Simulation summary

[r²SCAN+rVV10] orthorhombic AuMnRbS₂ (space group Cmme): energy above the convex hull = 0.0 meV atom⁻¹, cohesive energy (E_coh) = 3.85 eV per atom, ρ_calc = 5.58 g/cm³, SOC-corrected formation energy = -0.994 eV per atom
[r²SCAN] tetragonal Zn₄Au₂Rh (space group I4/mmm): average Bader volume per Rh atom = 18.7 Å³, average Bader volume per Au atom = 20.3 Å³, average Bader volume per Zn atom = 13.2 Å³
[r²SCAN+rVV10 with HSE06 band edges] wurtzite InSb (space group P6₃mc), antisite indium on the antimony sublattice, under the most favorable growth conditions for the defect: defect formation energy at mid-gap = 1.38 eV
[DD-r²SCANH with spin-orbit coupling] tetragonal InCdMgCuSe₄ (space group I4̄): theoretical electronic band gap = 1.58 eV
[r²SCAN] Nd3Pt2 (space group R-3): temperature coefficient of resistivity at 300 K = 0.34 % per K, volume resistivity at 77 K = 48 μΩ-cm, 8 nm wire resistivity at 300 K along the best of three axes = 240 μΩ-cm, current-weighted MFP at 300 K = 1.5 nm, transport relaxation time τtr (Drude model, 300 K) = 5.2 fs, Wiedemann–Franz estimate of κe at T = 300 K = 3.5 W/m-K
[r²SCAN+rVV10] hexagonal zinc sulfide (101̄0) [4H polytype] with a face-centered cubic aluminum(100) overlayer, coincidence cell 4: smallest cross-interface atomic separation = 2.31 angstrom, interface dipole potential step ΔV = -0.547 eV
[r²SCAN] orthorhombic Cu₁₀HfCa (space group Pmmm): total DOS at the Fermi energy calculated with SOC = 0.53 per eV per atom, atomization energy per atom with SOC = 3.99 eV per atom
[r²SCAN+D3(BJ)] tetragonal H (space group I4/mmm), under 2 GPa pressure (remark: doubtful: two programs disagree under rVV10): mean atomic volume = 7.5 A^3/atom
[r²SCAN] monoclinic Cu₄PbCaO₆ (space group P2₁/m), (2+2) SL: mean separation ⟨d⟩ between calcium and its 6 closest neighbors = 2.420 angstrom, mean separation ⟨d⟩ between lead and its 6 closest neighbors = 2.544 angstrom
[HSE06 + SOC] tetragonal BiOSe (space group I4/mmm), hole-type charge carriers: 900 K Seebeck coefficient when doped to 1e+18 carriers per cubic centimeter = 26 μV K⁻¹, 900 K Seebeck coefficient when doped to 1e+19 carriers per cubic centimeter = 537 μV K⁻¹, 900 K Seebeck coefficient when doped to 1e+20 carriers per cubic centimeter = 378 μV K⁻¹, 900 K Seebeck coefficient when doped to 1e+21 carriers per cubic centimeter = 180 μV K⁻¹
[r²SCAN+rVV10] monoclinic Ca₄Se₃Cl₂ (space group C2/m): density of states effective mass for electrons = 0.88 m0, effective density of states for electrons at T = 300 K = 2.1e+19 per cm³, ΔE to next CB = 0.84 eV, hole effective mass mh* = 1.1 m0, m*_DOS,h = 1.8 m0, NV (300 K) = 6.2e+19 per cm³
[r²SCAN] CrAuAl2 (space group P4/mmm): d(log moment)/d(log volume) = 1.19, B = 120 GPa
[r²SCAN] rhombohedral Pt₂Ge₃Se₅ (space group R3̄m), under 6 GPa pressure: theoretical electronic band gap = 0.00 eV
[at 0 K, the Pockels tensor] orthorhombic AlInF₄ (space group Pnma): max. clamped EO coefficient rij = 0.00 pm/V, maximum clamped n³r/ε (ε along the applied field) = 0.00 pm/V, clamped n³r along the optimal direction = 0.0 pm/V
[r²SCAN] monoclinic NbSrBa₂O₆ (space group P2₁/c): E_f = -2.91 eV per atom
[r²SCAN] monoclinic Al₂NiLa₈ (space group C2/m): average Bader volume per La atom = 29.3 Å³, average Bader volume per Ni atom = 26.1 Å³, average Bader volume per Al atom = 35.0 Å³